Computed values

- orthorhombic Y2TiO5, vacancy on the Y sublattice (V_Y), direct coordinates 0.14 0.25 0.56, Wyckoff symbol 4c: r2SCAN with HSE06 band edges E_ZPL (electron capture, initial charge -2) 3.21 eV, Franck–Condon shift for electron capture at charge -2 1.17 eV, average vibrational quantum for electron capture by a centre of charge -2 45 meV, lower bound on the Huang–Rhys factor S for electron capture in charge state -2 26.0, classical energy barrier to non-radiative electron capture by the defect in charge state -2 0.88 eV, PL peak position for radiative electron capture by the -2 charge state 2.03 eV
- Pb4IF7 [Cmcm]: DFT (r2SCAN) me* 0.64 m_0
- Mg6Ag2Ga [Immm]: DFT (r2SCAN) computed Eg 0.0 eV
- Ti4As3 [I-43d], Zn substituting for As, 1 in 12: DFT (PBEsol) near-Fermi-level density of states (DOS, window half-width ≈ 0.4 eV) 0.717 states/eV per atom
- NbAu2(10-10) (P6/mmm)/GdVO4(100) (I41/amd): r2SCAN+rVV10 (remark: this method failed a lab check: work of separation) ideal work of separation (W_sep) 2.04 J/m²
- RbCl(100) (Fm-3m)/KAs(001) (P212121) junction: r2SCAN+rVV10 with HSE06 band edges Ev(film) - Ev(substrate) -4.69 eV, Ec(film) - Ec(substrate) 0.254 eV
- BaMg3Cu [Pm-3m]: DFT (r2SCAN) atomic volume 27 Å^3/atom
- RbSm3F10(111) slab [Fm-3m], 3 F termination above 3 F and RbSm3: DFT (r2SCAN) (remark: 4f levels left out) isotropic surface stress f (tensile positive) 1.7 N/m
- Cr4Ga2CN [P-3m1]: DFT (r2SCAN) bulk elastic modulus 143 GPa
- La2RuPd(110) slab [Fm-3m], t_film = 5.0 Å: r2SCAN+SOC electron work function 2.6 eV
- InGa3Te3S [P3m1]: PBEsol+D3(BJ) (remark: doubtful: it includes the strain energy of another functional's geometry) E_form -0.3 eV/atom
- SrHf0.75Ti0.25O3/KTaO3 on SrZrO3(001): a dielectric-dependent hybrid+SOC Ev(first layer) - Ev(second layer) -0.264 eV, computed band gap of the first layer 4.769 eV, computed band gap of the second layer 3.526 eV
- Sr2Ca2Ru4Si3Ge [I4mm]: DFT (PBEsol) bulk elastic modulus 56 GPa
- PbB2O3F2 [P31m], for T = 600 K: DFT (r2SCAN) median free path ℓ of the phonons that carry heat 5.8 nm, median vg of heat-carrying phonons 2.7 km/s, thermal-conductivity-weighted median phonon lifetime 4.3 ps
- AgSn2TeSe3 [R-3m], neutral Ag vacancy, 28-atom cell, from the pure elements: DFT (PBEsol) formation energy E_f 0.0 eV
- LiNbMoB6 [R3m]: DFT (r2SCAN) bulk elastic modulus 259 GPa